Ni7PdSi8 (space group P-1), (-111) surface by BEEF-vdW, on RPBE's structures -> adsorption energy ΔE_H calculated with the BEEF-vdW functional -0.49 eV, adsorption energy ΔE_S calculated with the BEEF-vdW functional -1.61 eV, BEEF-vdW adsorption energy difference (H minus S) 1.12 eV